Computed values

KRaCuF<sub>6</sub> (#149) was studied in r²SCAN, where its magnetic moment equals 0.00 μ_B/atom.
CaSn<sub>2</sub>O<sub>4</sub> (#74) was studied in r2SCAN shifted to the HSE06 gap, where its calculated absorption threshold measured from the band-gap energy equals 0.33 eV, its photon energy hν at the 10 per micron onset of direct absorption equals 3.26 eV, its direct optical absorption coefficient α at λ = 589 nm equals 0.00 per μm and its theoretical maximum power conversion efficiency of a 0.5 μm thick solar cell from direct absorption equals 7.6 %.
Ba<sub>2</sub>W<sub>3</sub>S<sub>8</sub> (#150) was studied in HSE06, where its calculated smallest direct band-gap energy E<sub>g</sub>,dir equals 1.24 eV.
RhTaO<sub>4</sub> (#109) was studied in r²SCAN, where its root-mean-square displacement of Rh along one axis at 298 K equals 0.050 Å, its root-mean-square displacement of Ta along one axis at 298 K equals 0.059 Å and its root-mean-square displacement of O along one axis at 298 K equals 0.071 Å.